First-principles data

LaNiO6At in P312 | r2SCAN | computed widest gap near the Fermi level: 0.684 eV | computed gap between filled and empty levels: 0.426 eV
CuZn2WO6 in P1, No. 1, neutral O monovacancy (site 5 of 6), 30 atoms per supercell | HSE06 (remark: doubtful: the result may owe much to the strain of another method's geometry) | computed widest gap near the Fermi level: 1.230 eV | computed gap between filled and empty levels: 1.230 eV
LaOAt, neutral At monovacancy in a sheet, 24 atoms per supercell | r2SCAN | computed widest gap near the Fermi level: 2.229 eV | computed gap between filled and empty levels: 0.531 eV
tetragonal HfO2, Co incorporated on the Hf sublattice, doped with 25% cobalt | r2SCAN | computed widest gap near the Fermi level: 2.264 eV | computed gap between filled and empty levels: 0.507 eV; vs observed: undoped HfO2 (amorphous): band gap 5.7 eV (electron energy loss spectroscopy)